Calculated properties

Crystal, Space group, Case, Functional, Result
Nb2Mn3Be, P63/mmc, "double counting: fixed, bands: pbesol, kelvin: 600", PBEsol+DMFT at 600 K with a fixed double counting, magnetic-ion share of the DMFT DOS at the gap edge where that share is smaller (0 if gapless or if a wide band sets the gap) 0.00 %
LaSc3S6, P21/m, holes, HSE06 with spin–orbit coupling, maximum PF/τ at 300 K 3.9 ×10¹⁰ W/(m K² s); maximum PF/τ at 600 K 9.0 ×10¹⁰ W/(m K² s); maximum PF/τ at 900 K 13 ×10¹⁰ W/(m K² s)
BaNb2O6, C2221, -, r2SCAN meta-GGA, number of electrons in occupied 5p states per Ba atom 5.9; occupied Ba 5p band centre relative to the VBM -10.30 eV; number of electrons in occupied 4d states per Nb atom 2.5; occupied Nb 4d band centre relative to the VBM -3.39 eV; number of electrons in occupied 2p states per O atom 4.9; occupied O 2p band centre relative to the VBM -1.97 eV
CdAl4O7, C2/c, -, r2SCAN meta-GGA, "r2SCAN phonon thermal conductivity in the a direction at 300 K from Boltzmann transport theory 7.60 W/m-K; lattice thermal conductivity along the b axis at 300 K (BTE, r2SCAN) 7.43 W/m-K; lattice thermal conductivity along the c axis at 300 K (BTE, r2SCAN) 9.77 W/m-K; phonon mean free path at 50% cumulative lattice thermal conductivity at 300 K (BTE, r2SCAN) 51.7 nm; mean κ_lat at 300 K with no phonon–isotope scattering (r2SCAN phonon BTE) 8.49 W/m-K; τ_4ph⁻¹/τ_tot⁻¹ for heat-carrying modes (r2SCAN-BTE, T = 300 K) 4.7 %"